Calculated properties

- Sc-Ag compound Sc$_{4}$Ag [#139]: r²SCAN CIELAB lightness L* 75, a* coordinate in CIELAB color space -3, colour coordinate b* 6, chroma (C*$_{ab}$) 7
- AgGa4Al3 [C2/m]: r²SCAN CIELAB lightness L* 94, a* coordinate in CIELAB color space 0.00, colour coordinate b* 0.00, chroma (C*$_{ab}$) 1
- VCoRhZn [F-43m]: r²SCAN CIELAB lightness L* 84, a* coordinate in CIELAB color space -1, colour coordinate b* 2, chroma (C*$_{ab}$) 2
- RhCu2Al7 [P4/mnc]: r²SCAN CIELAB lightness L* 83, a* coordinate in CIELAB color space 1, colour coordinate b* -3, chroma (C*$_{ab}$) 3
- Au4Sn2GeBi [I4/mmm]: r²SCAN CIELAB lightness L* 93, a* coordinate in CIELAB color space -1, colour coordinate b* -2, chroma (C*$_{ab}$) 2
- Th-Au compound Th$_{3}$Au$_{4}$ [#148]: r²SCAN CIELAB lightness L* 82, a* coordinate in CIELAB color space -1, colour coordinate b* 10, chroma (C*$_{ab}$) 10
- La3Ni8Al [R3m]: r²SCAN CIELAB lightness L* 79, a* coordinate in CIELAB color space 0.00, colour coordinate b* 2, chroma (C*$_{ab}$) 2
- Dy-Zn-Tl compound DyZnTl [#194]: r²SCAN CIELAB lightness L* 75, a* coordinate in CIELAB color space 6, colour coordinate b* -1, chroma (C*$_{ab}$) 6
- Na-Pd-Hg compound NaPdHg [#74]: r²SCAN CIELAB lightness L* 82, a* coordinate in CIELAB color space 0.00, colour coordinate b* 4, chroma (C*$_{ab}$) 4
- Ta-Ni-Pt-Zn compound TaNiPtZn [#216]: r²SCAN CIELAB lightness L* 77, a* coordinate in CIELAB color space -1, colour coordinate b* 7, chroma (C*$_{ab}$) 7
- Y-In-Sn compound Y$_{2}$InSn [#123]: r²SCAN CIELAB lightness L* 76, a* coordinate in CIELAB color space 0.00, colour coordinate b* -3, chroma (C*$_{ab}$) 3
- Ca-In-Bi compound Ca$_{2}$In$_{3}$Bi$_{3}$ [#47]: r²SCAN+rVV10 CIELAB lightness L* 89, a* coordinate in CIELAB color space 0.00, colour coordinate b* 3, chroma (C*$_{ab}$) 3
- thulium aluminum silicide (Tm$_{2}$AlSi$_{2}$) [#71]: r²SCAN CIELAB lightness L* 76, a* coordinate in CIELAB color space 0.00, colour coordinate b* 1, chroma (C*$_{ab}$) 1
- Au7Zn2 [P-3m1]: r²SCAN CIELAB lightness L* 89, a* coordinate in CIELAB color space 3, colour coordinate b* 21, chroma (C*$_{ab}$) 21
- ZrPt12In3 [P4/mmm]: r²SCAN CIELAB lightness L* 84, a* coordinate in CIELAB color space -5, colour coordinate b* 4, chroma (C*$_{ab}$) 6
- Ti-Cu compound TiCu$_{5}$ [#65]: r²SCAN CIELAB lightness L* 77, a* coordinate in CIELAB color space 0.00, colour coordinate b* -8, chroma (C*$_{ab}$) 8
- Nb-Rh-Ir compound Nb$_{3}$Rh$_{3}$Ir$_{2}$ [#47]: r²SCAN CIELAB lightness L* 83, a* coordinate in CIELAB color space 0.00, colour coordinate b* -1, chroma (C*$_{ab}$) 1
- MgPtGa5 [P4/mmm]: r²SCAN CIELAB lightness L* 88, a* coordinate in CIELAB color space 3, colour coordinate b* -2, chroma (C*$_{ab}$) 3
- Mg-Au-Ga compound Mg$_{2}$Au$_{5}$Ga [#139]: r²SCAN CIELAB lightness L* 90, a* coordinate in CIELAB color space 2, colour coordinate b* 6, chroma (C*$_{ab}$) 6
- Y3Mg3Rh2Ir [P-62m]: r²SCAN CIELAB lightness L* 80, a* coordinate in CIELAB color space 0.00, colour coordinate b* 2, chroma (C*$_{ab}$) 2
- La$_{2}$Zn$_{4}$GeSi$_{3}$ [#115]: r²SCAN CIELAB lightness L* 81, a* coordinate in CIELAB color space 1, colour coordinate b* 0.00, chroma (C*$_{ab}$) 1
- platinum zinc silicide (Pt$_{6}$Zn$_{5}$Si) [#71]: r²SCAN CIELAB lightness L* 78, a* coordinate in CIELAB color space 2, colour coordinate b* 8, chroma (C*$_{ab}$) 8
- barium platinum germanide (BaPtGe$_{2}$) [#63]: r²SCAN CIELAB lightness L* 72, a* coordinate in CIELAB color space 2, colour coordinate b* 1, chroma (C*$_{ab}$) 2
- Y2MgZr3N6 [C2/m]: r²SCAN CIELAB lightness L* 33, a* coordinate in CIELAB color space 32, colour coordinate b* -26, chroma (C*$_{ab}$) 41
- zirconium tantalum ruthenium boride (Zr$_{2}$TaRu$_{5}$B$_{2}$) [#127]: r²SCAN CIELAB lightness L* 79, a* coordinate in CIELAB color space -1, colour coordinate b* -1, chroma (C*$_{ab}$) 2
- BiCoRuO6 [P312]: r²SCAN+U CIELAB lightness L* 58, a* coordinate in CIELAB color space 12, colour coordinate b* 7, chroma (C*$_{ab}$) 14
- YZr2Ga9 [P4/mmm]: r²SCAN CIELAB lightness L* 82, a* coordinate in CIELAB color space 0.00, colour coordinate b* -2, chroma (C*$_{ab}$) 2
- La4AsPTe2 [P2/m]: r²SCAN+rVV10 CIELAB lightness L* 58, a* coordinate in CIELAB color space -7, colour coordinate b* -3, chroma (C*$_{ab}$) 8
- Ir-Pd-Al compound IrPd$_{3}$Al$_{4}$ [#146]: r²SCAN CIELAB lightness L* 75, a* coordinate in CIELAB color space 2, colour coordinate b* 8, chroma (C*$_{ab}$) 9
- Ca8Ag2Sn [C2/m]: r²SCAN CIELAB lightness L* 80, a* coordinate in CIELAB color space 3, colour coordinate b* 4, chroma (C*$_{ab}$) 5
- Y-Zr-Ga compound YZrGa [#139]: r²SCAN CIELAB lightness L* 74, a* coordinate in CIELAB color space 8, colour coordinate b* 10, chroma (C*$_{ab}$) 12
- V-Mn-Fe compound VMnFe$_{2}$ [#216]: r²SCAN CIELAB lightness L* 81, a* coordinate in CIELAB color space -3, colour coordinate b* 4, chroma (C*$_{ab}$) 5